Computed values

DFT-r2SCAN run on orthorhombic NaSi2O4(OH)·H2O (Fdd2, #43) (remark: signs depend on the cell's orientation) finished: second-order nonlinear coefficient d33 = -0.19 pm/V, second-order nonlinear coefficient d31 = 0.06 pm/V, second-order nonlinear coefficient d32 = -0.01 pm/V